Calculated properties

* K4Be4AsP3 (Imm2): PET-MAD-S 1.6 (machine-learned potential) unit cell volume 508.7 Å³, number of atoms in the cell 24, volume per atom 21.20 Å³
* Y2CBrCl (P1): PET-MAD-S 1.6+D3(BJ) (machine-learned potential) unit cell volume 343.4 Å³, number of atoms in the cell 15
* YLaI2Cl4 (R32): HSE unit cell volume (hexagonal axes, 72 atoms) 3289 Å³
* Rh2MgCaO5 (P2/m): r²SCAN unit cell volume 190.8 Å³, number of formula units Z 2
* Tm2O2Te (P-3m1): PET-OMat-S (machine-learned potential) (remark: doubtful: it relaxed to a cell whose proportions differ from the given one's by over 8%) unit cell volume (Z = 1) 91.86 Å³
* CsCl-type ruthenium monosilicide (Pm-3m): LDA unit cell volume 24.32 Å³, number of atoms in the cell 2
* BiBe (Pmma): optB86b-vdW unit cell volume 175.3 Å³, number of atoms in the cell 8
* Ni4Sc5Mg (P4/mmm): GGA-PBEsol unit cell volume 168.0 Å³, number of formula units Z 1